Calculated properties

## amorphous Si64Al36 oxynitride with 32% N
r2SCAN results
remark: a learned potential made the glass
total dielectric constant (electronic + ionic): 6.780

## amorphous Si-H (36 at.% H, balance Si, mass density 1.839 g cm⁻³)
r2SCAN results
remark: a learned potential made the glass
total dielectric constant (electronic + ionic): 9.117

## amorphous Ge₀.₃₁Si₀.₂₆Te₀.₂₁Se₀.₂₂
r2SCAN results
remark: a learned potential made the glass
total dielectric constant (electronic + ionic): 15.503

## amorphous Ta₀.₅₆Ti₀.₃₇Nb₀.₀₇O₂.₃₁
r2SCAN results
remark: a learned potential made the glass
total dielectric constant (electronic + ionic): 22.419

## amorphous silicon aluminum oxynitride (Al/(Si+Al) = 0.41, N/(N+O) = 0.22)
r2SCAN results
remark: a learned potential made the glass
total dielectric constant (electronic + ionic): 6.575

## amorphous Sn₀.₀₇Ge₀.₁₅Sb₀.₁₆Se₀.₆₂
r2SCAN results
remark: a learned potential made the glass
total dielectric constant (electronic + ionic): 18.726

## amorphous ZrHfOx (Zr:Hf = 63:37)
r2SCAN results
remark: a learned potential made the glass
total dielectric constant (electronic + ionic): 22.099

## amorphous silicon aluminum oxynitride (Al/(Si+Al) = 0.06, N/(N+O) = 0.63)
r2SCAN results
remark: a learned potential made the glass
total dielectric constant (electronic + ionic): 7.343

## amorphous Al79La14B7 oxynitride with 10% N
r2SCAN results
remark: a learned potential made the glass
total dielectric constant (electronic + ionic): 10.933

## amorphous In₀.₁₈As₀.₂Se₀.₆₂
r2SCAN results
remark: a learned potential made the glass
total dielectric constant (electronic + ionic): 18.445

## amorphous Hf₀.₈₇Al₀.₀₈Si₀.₀₅O₁.₉₆
r2SCAN results
remark: a learned potential made the glass
total dielectric constant (electronic + ionic): 17.321

## amorphous Zn₀.₅Sn₀.₂₉Ga₀.₂₁O₁.₄
r2SCAN results
remark: a learned potential made the glass
total dielectric constant (electronic + ionic): 13.126

## amorphous Hf₀.₆₈Sr₀.₃₂O₁.₆₈
r2SCAN results
remark: a learned potential made the glass
total dielectric constant (electronic + ionic): 15.787

## amorphous Al₀.₆₂La₀.₃₈O₁.₅
r2SCAN results
remark: a learned potential made the glass
total dielectric constant (electronic + ionic): 14.244

## amorphous Si55Zr18Mg16P11 oxide
r2SCAN results
remark: a learned potential made the glass
total dielectric constant (electronic + ionic): 6.508

## amorphous As27S39Se34
r2SCAN results
remark: a learned potential made the glass
total dielectric constant (electronic + ionic): 10.081